DFT results

compound	symmetry	method	remark	Pugh ratio (K/G)	longitudinal sound velocity [km/s]	S-wave velocity VS [km/s]	average acoustic velocity [km/s]	Debye temperature (ΘD) [K]	amorphous limit of the lattice thermal conductivity [W/(m K)]
tantalum sulfide (Ta3S5)	P1, #1	DFT (r2SCAN)	-	1.43	4.86	2.93	3.24	367	0.86
Ti6Sn5	Immm	DFT (r2SCAN)	metallic, and in good metals electrons carry most of the heat	1.74	5.29	3.02	3.35	371	0.87
Cs2Cd2Te2S	C2/m, #12	r2SCAN+rVV10	-	2.02	2.66	1.45	1.62	145	0.28
wilhelmkleinite (ZnFe2(AsO4)2(OH)2)	-	r2SCAN+U	-	1.96	6.22	3.43	3.82	511	1.5
Mg5IrAg intermetallic	P4/mmm, #123	DFT (r2SCAN)	metallic, and in good metals electrons carry most of the heat	2.13	4.54	2.44	2.73	301	0.72
Pd4Au3Zn intermetallic	I4/mmm, #139	DFT (r2SCAN)	metallic, and in good metals electrons carry most of the heat	6.15	3.62	1.32	1.50	179	0.56
MnPd2Pt	P4/mmm	DFT (r2SCAN)	metallic, and in good metals electrons carry most of the heat	2.86	4.53	2.21	2.48	301	0.82
FePt9Al2	P4/mmm	DFT (r2SCAN)	metallic, and in good metals electrons carry most of the heat	2.58	4.64	2.34	2.63	319	0.86
Ca8In intermetallic	I4/mmm, #139	DFT (r2SCAN)	metallic, and in good metals electrons carry most of the heat	1.63	4.23	2.46	2.73	241	0.45
MgNb2Rh3Bi3 intermetallic	Cc, #9	DFT (r2SCAN)	-	2.56	4.44	2.25	2.52	273	0.66
Sr4Pd3Au intermetallic	Pmm2, #25	DFT (r2SCAN)	metallic, and in good metals electrons carry most of the heat	2.10	3.30	1.78	1.99	195	0.42
Y2NiRh intermetallic	Fm-3m, #225	DFT (r2SCAN)	metallic, and in good metals electrons carry most of the heat	2.68	4.63	2.31	2.59	286	0.71